Computed values

NiCo5Hf6 (Immm, #71) by r²SCAN → net magnetization 0.33 μB per atom
SrTeO4 (Pbcn, #60), fluorine incorporated on the oxygen sublattice (FO), 8d: 0.21, 0.33, 0.13 by r²SCAN with HSE06 band edges → (+/−) charge transition level above the VBM 2.91 eV, (+/−) charge transition level below the CBM 1.41 eV
VTaCSe2 (P3m1) by DFT-LDA → electronic DOS in a window of about ±0.2 eV centered on the Fermi energy 0.203 states/eV per atom
VLa3SrO8 (Cmcm, #63) by HSE → computed bandgap energy 4.06 eV
Cu4RuY5 (P4/mmm, #123) by r²SCAN → interband ε2 at 0.5 eV 71, interband ε2 at 0.75 eV 41, interband ε2 at 1 eV 28, interband ε2 at 1.25 eV 15, interband ε2 at 1.5 eV 12, interband ε2 at 2 eV 11
Cd2SrK2Te4 (C2/m, #12) by r²SCAN → volume 36.9 Å³/atom
CuY3 (Immm, #71) by r²SCAN → PDOS(EF) of yttrium 4d orbitals per eV per atom of Y 1.01, PDOS(EF) of copper 3d orbitals per eV per atom of Cu 0.15
BaNaP3O6N3H3 (C2/m, #12) by r²SCAN → r2SCAN band gap before spin-orbit correction 5.56 eV
CeSr2O4 (Pbam, #55), (100) face, film thickness 6.1 Å by r²SCAN+D3(BJ) → surface electron affinity 2.51 eV
stannite SnMnCu2Se4 (I-42m, #121), calculated at 300 K by r²SCAN → a-axis κph within one 100 nm crystallite 2.3 W m⁻¹ K⁻¹, intragrain lattice thermal conductivity along b for a grain size of 100 nm 2.3 W m⁻¹ K⁻¹, lattice thermal conductivity κL of an individual 100 nm crystallite along the c axis 2.0 W m⁻¹ K⁻¹
Ir2MgBa3O9 (P-3m1, #164) by r²SCAN → principal component of the electric field gradient at the magnesium site -0.05 ×10²¹ V/m², electric field gradient asymmetry η at the magnesium nucleus 0.00, abs(CQ) for Mg 0.223 MHz, frequency of the uppermost Mg NQR line 0.067 MHz
Zn4Ag7Mg (Cmmm, #65), (132) face by r²SCAN → workfunction 4.43 eV
AgInS2(103) deposited on ZrSe3(001) by r²SCAN+rVV10 with HSE06 band edges → barrier height for holes going from AgInS2 to ZrSe3 -0.20 eV, barrier height for electrons going from ZrSe3 to AgInS2 0.31 eV
GaBa3Sb3 (Pnma, #62) by r²SCAN+rVV10 → convex hull distance ΔE_hull 0.0 meV atom⁻¹, cohesive energy per atom 3.71 eV/atom, theoretical density 5.25 g/cc, formation energy per atom including spin-orbit coupling -1.125 eV/atom [lab value: density = 5.28 g/cm³ (orthorhombic, calculated from X-ray cell)]
NiMn (P4/mmm, #123) by GGA-PBEsol → formation energy from the elements -0.10 eV/atom
Zr2NbCN2 (Imm2, #44) by DFT-LDA (remark: doubtful: it includes the strain energy of another functional's geometry) → formation energy from the elements -1.75 eV/atom